Calculated properties

| Crystal | Symmetry | System | Functional | Remark | Result |
|---|---|---|---|---|---|
| MnZnAl2 | #119 | - | r2SCAN | - | Mn 3d partial density of states at the Fermi level per eV per Mn atom 0.59; Zn 3d partial density of states at the Fermi level per eV per Zn atom 0.011; Al 3p partial density of states at the Fermi level per eV per Al atom 0.14 |
| PrPd2As2 | #139 | - | r2SCAN | - | ρ × λ (worst axis) 20.9 ×10⁻¹⁶ Ω m² |
| CoAsS | P213 | holes | HSE06+SOC | - | thermoelectric power (TEP) at 900 K with doping of 1e+18 per cubic centimetre 730 μV K⁻¹; thermoelectric power (TEP) at 900 K with doping of 1e+19 per cubic centimetre 532 μV K⁻¹; thermoelectric power (TEP) at 900 K with doping of 1e+20 per cubic centimetre 336 μV K⁻¹; thermoelectric power (TEP) at 900 K with doping of 1e+21 per cubic centimetre 157 μV K⁻¹ |
| ScGaN2 | #166 | under uniaxial strain of +2% in the [0001] direction, other dimensions fixed | WC | - | calculated direct band gap 2.583 eV |
| BaAu4In2Ga | #166 | - | r2SCAN | - | ωp 5.01 eV; root-mean-square Fermi velocity 8.60 ×10⁵ m/s; interconnect figure of merit ρλ 17.6 ×10⁻¹⁶ Ω m²; minimum plasma frequency 2.30 eV; maximum plasma frequency 5.91 eV; figure of merit ρλ along the optimal transport axis 13.0 ×10⁻¹⁶ Ω m² |
| BaLu2O4 | #62 | Lu interstitial | DD-RSH-CAM | further charges may be stable | ZPL position for hole capture by a center of charge +2 5.34 eV; dFC (hole capture, initial charge state +2) 0.60 eV; mean phonon energy of the q → q + 1 hole-capture transition with q = +2 54 meV; Huang–Rhys factor S (lower bound, hole capture, q = +2) 11.1; classical hole capture barrier from the configuration coordinate diagram (initial charge +2) 9.33 eV; vertical emission energy for radiative hole capture by the +2 state 4.74 eV |
| BaAgAsS3 | #12 | - | r2SCAN+SOC | - | valence-band spin splitting 0.00 meV; spin-splitting parameter α of the valence band 0.00 eV Å; SOC-induced conduction-band spin splitting 0.00 meV; spin-splitting parameter α of the conduction band 0.00 eV Å |
| Na2HoTmS4 | P2/m | - | r2SCAN | - | formation enthalpy -2.15 eV per atom |
| Cu4ReTe3Se | #8 | same cell size and shape as Cu4MnTe3Se | HSE06 | - | maximum site-projected spin moment 2.449 Bohr magnetons |
| Pd(111)/Li2SiO3(100) | - | - | r2SCAN+rVV10 with HSE06 band edges | - | ΦBn 3.99 eV |
| BaYSbS | P4/nmm | - | r2SCAN+rVV10 | - | total magnetic moment per atom 0.00 μB/atom |
| Sc2(SeO3)(SeO4)(TeO3) | #14 | - | r2SCAN+SOC | - | valence-band spin splitting 0.00 meV; spin-splitting parameter α of the valence band 0.00 eV Å; SOC-induced conduction-band spin splitting 0.00 meV; spin-splitting parameter α of the conduction band 0.00 eV Å |